According to r²SCAN, Zr4O5N2 (I4cm, No. 108) has a unit-cell volume (88 atoms) of 1052 Å³.

At the GGA-PBEsol level, Ti2P4Se (P-6m2, No. 187) shows a unit-cell volume of 154.8 Å³ and a number of atoms in the cell of 7.

At the PBE0 level, LiIn7Si4F24 (P-43m, No. 215) shows a unit-cell volume of 614.2 Å³ and a number of formula units Z of 1.

According to rev-vdW-DF2, SnZnS2 (R3m, No. 160) has a unit-cell volume (hexagonal axes) of 296.5 Å³ and a number of atoms in the cell of 12.

According to LDA, InGa2Al2As5 (R3m, No. 160) has a unit-cell volume (hexagonal axes) of 699.1 Å³, a number of atoms in the cell of 30 and a volume per atom of 23.30 Å³.

According to r2SCAN+rVV10, BiInSn2Br8 (P-1) has a unit-cell volume of 428.0 Å³ and a number of formula units Z of 1.

According to HSEsol, C15 NbCr2 has a unit-cell volume (Z = 8) of 317.5 Å³ and a volume per atom of 13.23 Å³.

At the r²SCAN level, HfTaNb (P4/nmm) shows a unit-cell volume (Z = 2) of 116.5 Å³ and a volume per atom of 19.42 Å³.

At the r2SCANh level, Zn35MoO36 (P3m1, No. 156) shows a unit-cell volume (72 atoms) of 856.8 Å³.

According to HSE, Ge6S2Te3Se (Cm, No. 8) (remark: doubtful: it relaxed to a cell whose proportions differ from the given one's by over 8%) has a unit-cell volume of 600.5 Å³ and a number of formula units Z of 2.

According to LDA, Ag2ZnSiTe4 (I-4, No. 82) has a unit-cell volume of 444.9 Å³ and a number of formula units Z of 2.

At the GGA-PBE level, vacancy-ordered double perovskite Rb2TeCl6 (Fm-3m, No. 225) shows a unit-cell volume (36 atoms) of 1181 Å³.